Computed values

- ordered CdSn₀.₅Si₀.₅P₂ in #82: r2SCAN rms displacement at 298 K (P, c) 0.095 Å, rms displacement at 298 K (P, perpendicular to c) 0.091 Å
- ScMnCu2 in P4/mmm: MACE-MPA-0 (machine-learned potential) (remark: doubtful: it relaxed to a cell whose proportions differ from the given one's by over 8%; without LO-TO splitting) top optical phonon 223 cm-1
- Sc4BSeS2 in I-4m2: r2SCAN mean interband ε2 from 800 to 2500 nm 11
- monoclinic ScOF, at 600 K: r2SCAN median free path (heat carriers) 3.6 nm, median speed (heat carriers) 3.6 km/s, median lifetime (heat carriers) 1.1 ps